Computed values

[r2SCAN] Sc2Se3 in Fddd: net magnetic moment = 0.00 μB per formula unit
[GAM] Ba2GdO6Sb double perovskite (remark: other calculations of this phase find no net moment): net magnetic moment = 7.0 μB per formula unit
[r2SCAN] Mo16Co13Si19 in Amm2: net magnetic moment = 0.00 μB per formula unit
[PBEsol] AsNb6Pd in Pm-3: net magnetic moment = 0.00 μB per formula unit
[r²SCAN+rVV10] KBi2O3I in R3m: net magnetic moment = 0.00 μB per formula unit
[r2SCAN] O6PtRh2Sr in C2/m: net magnetic moment = 0.00 μB per formula unit
[r²SCAN+rVV10] Bi28K4Sn11Sr28 in P-4: net magnetic moment = 0.00 μB per formula unit
[r2SCAN] AlCo8 in R-3: net magnetic moment = 14.73 μB per formula unit
[r2SCAN] N4ScZr4 in I4/m: net magnetic moment = 0.00 μB per formula unit
[r²SCAN+rVV10] Be2C2Mo in P-3m1: net magnetic moment = 0.00 μB per formula unit
[r2SCAN] Co4Ni3Pt in Pmm2 (remark: another spin order may be lower): net magnetic moment = 10.19 μB per formula unit
[r2SCAN] BaO3Si in Pna21: net magnetic moment = 0.00 μB per formula unit
[r²SCAN+rVV10] AsO6SbTl in P312: net magnetic moment = 0.00 μB per formula unit
[r2SCAN] MgCrZn4 in F-43m: net magnetic moment = 4.07 μB per formula unit
[r2SCAN] Mo4Na6O21U2 in P-1: net magnetic moment = 0.00 μB per formula unit
[r²SCAN+U] Ti2NbO5 in P-1 (remark: the magnetic order is undecided): net magnetic moment = 1.00 μB per formula unit
[r2SCAN] Mg5Mo4O30Sr10W in P-1: net magnetic moment = 0.00 μB per formula unit
[PBE] Fe3Co2Ni in Cmmm (remark: another spin order may be lower): net magnetic moment = 12.10 μB per formula unit
[PW91] AgGaMnPt in F-43m (remark: another spin order may be lower): net magnetic moment = 3.94 μB per formula unit
[r2SCAN] Al2BaO6Zr in C2/c: net magnetic moment = 0.00 μB per formula unit
[r²SCAN+U] La3Ni2O9Ta in P21/c: net magnetic moment = 0.00 μB per formula unit
[r2SCAN] Ni3Pt4 in I4/mmm: net magnetic moment = 4.24 μB per formula unit
[r²SCAN+rVV10] AuBI4 in P-42c: net magnetic moment = 0.00 μB per formula unit
[r²SCAN+rVV10] Cr2Ni2Se5 in P63/mmc: net magnetic moment = 0.00 μB per formula unit